{"compound": "CuMg2InS4", "space_group": "I-42m, No. 121", "system": "Al atom occupying a Mg lattice site", "method": "DD-RSH-CAM", "remark": "further charges may be stable", "transition level above valence band (+1/0) [eV]": 3.28, "transition level below conduction band (+1/0) [eV]": 0.05}
{"compound": "LaCuSi2", "space_group": "Cmcm, No. 63", "method": "DFT-r2SCAN", "unscreened plasma energy of free electrons [eV]": 3.67, "least unscreened plasma energy over polarisations [eV]": 3.40, "lowest plasmon [eV]": 14.70, "plasmonic quality −ε1/ε2 at 633 nm": 0.00, "sunlight absorbed by an opaque piece [%]": 43, "daylight through a 10 nm film [%]": 24}
{"compound": "ferroelectric LiTaO3", "method": "DFT-r2SCAN", "distance to the next valence band [eV]": 0.00}
{"compound": "Eu2I3Br", "space_group": "P3m1, No. 156", "method": "r2SCAN+rVV10", "mean Bader basin volume (Eu) [Å³]": 22.0, "mean Bader basin volume (I) [Å³]": 53.0, "mean Bader basin volume (Br) [Å³]": 41.7}
{"compound": "I-42d MgSiAs2 (001)/F-43m GaAs (100), lattice match 2", "method": "r2SCAN+rVV10", "remark": "not checked against measurements", "valence offset (film less substrate) [eV]": -0.28, "conduction offset (film less substrate) [eV]": 0.24}
{"compound": "Ag3Zn3Ga2", "space_group": "C2/m", "method": "DFT-r2SCAN", "volume [Å³ per atom]": 16.3}
{"compound": "Sc6AuZn5", "space_group": "Cmmm, No. 65", "method": "DFT-r2SCAN", "states at the Fermi level [per eV per atom]": 0.67}
{"compound": "Cs2CoVSe4", "space_group": "Fddd, No. 70", "method": "r2SCAN+rVV10", "hole mass (along a) [m_e]": 1.2, "hole mass (along c) [m_e]": 10}
{"compound": "FrCeTe2", "space_group": "R-3m, No. 166", "method": "r2SCAN+rVV10", "mean electron effective mass [electron masses]": 19.00}
{"compound": "ZrMo2N3", "space_group": "P4/mmm, No. 123", "method": "vdW-DF3-opt1", "formation energy [eV per atom]": -0.88}
{"compound": "Ni9SiSb2", "space_group": "P4/mmm, No. 123", "method": "DFT-r2SCAN", "remark": "metallic, and in good metals electrons carry most of the heat", "bulk over shear modulus": 2.45, "longitudinal sound speed [km/s]": 5.76, "transverse sound speed [km/s]": 2.96, "mean sound speed [km/s]": 3.32, "Debye temperature [K]": 433, "minimum lattice thermal conductivity [W/(m K)]": 1.3}
{"compound": "ZrTe2", "space_group": "P6_3mc, No. 186", "system": "two-dimensional crystal, 3 layers", "method": "r2SCAN+D3(BJ)", "cleavage energy [J/m²]": 0.35}
{"compound": "Ti3ZnO", "space_group": "Cmcm", "method": "DFT-r2SCAN", "density [g/cm³]": 5.58, "energy above competing phases [meV/atom]": 0, "cohesive energy [eV/atom]": 4.96, "states at Fermi level [per eV per atom]": 0.61}
{"compound": "In5AsAlP7", "space_group": "R3m, No. 160", "method": "DFT-r2SCAN", "volume [Å³ per atom]": 24.5}
{"compound": "PbCdOCl2", "space_group": "P2_1/c, No. 14", "system": "electrons as charge carriers", "method": "HSE06+SOC", "highest power factor over relaxation time (300 K) [×10¹⁰ W/(m K² s)]": 6.5, "highest power factor over relaxation time (600 K) [×10¹⁰ W/(m K² s)]": 14, "highest power factor over relaxation time (900 K) [×10¹⁰ W/(m K² s)]": 18}
{"compound": "KNbS2", "space_group": "P-6m2", "method": "PBEsol+DMFT", "largest lasting moment of a d shell in the paramagnet [μB]": 0.028, "largest instantaneous moment of a d shell [μB]": 1.656}
{"compound": "Li2MgW2O8", "space_group": "P-1, No. 2", "method": "r2SCAN+SOC", "r2SCAN gap with the coupling [eV]": 4.05}
{"compound": "YbP5O14", "space_group": "C2/c, No. 15", "method": "DFT-r2SCAN", "mean Bader charge (Yb) [e]": 2.38, "mean Bader charge (P) [e]": 3.88, "mean Bader charge (O) [e]": -1.56}
{"compound": "CuScOTe", "space_group": "P4/nmm, No. 129", "method": "DFT-r2SCAN", "shear modulus [GPa]": 35.4, "Young's modulus [GPa]": 93.7, "Poisson ratio": 0.33, "density [g/cm³]": 6.22, "hydrostatic bulk modulus [GPa]": 88.6, "universal anisotropy index": 1.5}
{"compound": "TaIrRhZn", "space_group": "I-4m2", "method": "PET-OMat-S (machine-learned potential)", "shear modulus (Hill average) [GPa]": 86.17, "Young's modulus (Hill average) [GPa]": 229.7, "elastic constant C11 [GPa]": 297.9, "elastic constant C12 [GPa]": 171.4, "elastic constant C13 [GPa]": 205.2, "elastic constant C33 [GPa]": 306.8}
{"compound": "BaRh2(P2O7)2", "space_group": "P-1, No. 2", "method": "DFT-r2SCAN", "energy above hull [meV/atom]": 0.0, "cohesive energy [eV/atom]": 5.33, "density [g/cm³]": 4.13}
{"compound": "Y2Pt3CuSn4", "space_group": "P-4m2, No. 115", "method": "DFT-r2SCAN", "unscreened plasma energy of free electrons [eV]": 5.08, "least unscreened plasma energy over polarisations [eV]": 4.91, "lowest plasmon [eV]": 13.81, "sunlight absorbed by an opaque piece [%]": 43, "daylight through a 10 nm film [%]": 32, "width of hyperbolic range [eV]": 0.00}
{"compound": "Cs2CuAuF8", "space_group": "Immm, No. 71", "method": "DFT-r2SCAN", "calculated least direct gap [eV]": 1.78, "calculated band gap with spin-orbit coupling [eV]": 1.48}
{"compound": "NbV3W", "space_group": "C2/m, No. 12", "method": "DFT-r2SCAN", "elastic constant (C44) [GPa]": 48.5, "elastic constant (C55) [GPa]": 68.4, "elastic constant (C66) [GPa]": 42.3, "elastic constant (C15) [GPa]": 9.5, "elastic constant (C25) [GPa]": -19.0, "elastic constant (C35) [GPa]": 10.5}
{"compound": "AgFeSnSe4", "space_group": "Imma, No. 74", "method": "HSEsol", "largest spin moment on one atom [μB]": 1.356}
{"compound": "CdSiP2", "space_group": "I-42d", "system": "As on Si's site", "method": "DD-RSH-CAM", "zero phonon line (hole capture at charge 0) [eV]": 1.61, "relaxation energy (hole capture at charge 0) [eV]": 0.24, "mean phonon energy (hole capture at charge 0) [meV]": 39, "lower bound on the Huang Rhys factor (hole capture at charge 0)": 6.1, "classical barrier to nonradiative capture (hole capture at charge 0) [eV]": 1.96, "emission peak if radiative (hole capture at charge 0) [eV]": 1.37}
{"compound": "Ba3Nb2O2(PO4)4", "space_group": "P-1", "system": "interstitial Ba", "method": "r2SCAN with HSE06 band edges", "remark": "further charges may be stable", "transition level above valence band (+2/+1) [eV]": 3.74}
{"compound": "Ti2GeSi3", "space_group": "Pmmn", "method": "DFT-r2SCAN", "rms displacement at 298 K (Si, a) [Å]": 0.067, "rms displacement at 298 K (Si, b) [Å]": 0.065, "rms displacement at 298 K (Si, c) [Å]": 0.077}
{"compound": "BaFeRuAs2", "space_group": "I-4m2, No. 119", "method": "DFT-r2SCAN", "net magnetic moment [μB per atom]": 0.00}
{"compound": "Fm-3m LiI (100)/P6_3mc CdS (10-10)", "method": "r2SCAN+rVV10", "work of separation [J/m²]": 0.415, "shortest distance across [Å]": 2.36, "interface dipole [eV]": -0.616}
{"compound": "Pd7B3", "space_group": "P6_3mc, No. 186", "system": "interstitial Cl", "method": "DFT-r2SCAN", "remark": "with one B atom pushed out of its site", "volume that one added Cl atom takes up [Å³]": 27.5}
{"compound": "Heusler MnRu2Sb", "method": "HISS", "net magnetic moment [μB per atom]": 1.08}